DFT results

According to HSE06, CoSn<sub>2</sub> (cobalt distannide) [Fm-3m] (+1% (001) biaxial strain, out-of-plane dimension fixed) has a computed band gap of 0.00 eV. At the HSE06 level, LiV4O10 [P1] shows a computed band gap of 2.07 eV. At the r2SCAN with HSE06 band edges level, the point defect H<sub>i</sub> in ScO<sub>2</sub> (scandium dioxide) [C2/m] (equilibrated with the crystal's decomposition phases) shows a formation energy with Fermi level at valence band top (charge +1) of -0.18 eV and a formation energy with Fermi level at valence band top (charge -1) of 6.46 eV. According to r2SCAN, the (21-30) surface of TmCuSn [P6<sub>3</sub>/mmc] (top layer a half layer of Tm, then CuSn) has a surface energy of 1.42 J/m2. At the rev-vdW-DF2 level, Ba<sub>2</sub>CaCu<sub>2</sub>Si<sub>2</sub> [R-3m] shows a barrier to sliding of 0.40 meV/Å² and a barrier to sliding, at the harder gap if there are two of 0.40 meV/Å². At the r2SCAN level, the (101) surface of BaCa7Ti8O24 [I-4m2] shows a surface energy of 1.22 J/m2. At the r2SCAN+U level, Ca<sub>3</sub>Co(SeO<sub>3</sub>)<sub>4</sub> [I4<sub>1</sub>/a] shows a magnetisation of 0.11 T. According to r2SCAN, the (11-1) surface of Sc2Fe [P-1] has a work function of 2.56 eV. At the r2SCAN+rVV10 shifted to the HSE06 gap level, Rb<sub>2</sub>NaRhBr<sub>6</sub> [P-3m1] shows a refractive index at 589 nm (across c) of 1.98 and a refractive index at 589 nm (along c) of 1.94. At the r2SCAN level, LaCoS3 [Pnma] shows a nearest neighbours (Co–S) of 2.23 Å and a nearest neighbours (La–S) of 2.93 Å. According to r2SCAN, monticellite (calcium magnesium orthosilicate) [Pnma] (at a temperature of 600 K) has a frequency below which heat is carried (50%) of 90 cm-1 and a frequency below which heat is carried (90%) of 276 cm-1. At the r2SCAN level, the (10-11) surface of Y<sub>3</sub>Ru<sub>4</sub>Al<sub>12</sub> [P6<sub>3</sub>/mmc] (top layer 3 Al (out of 4 Al), then Al) shows a work function of 4.12 eV.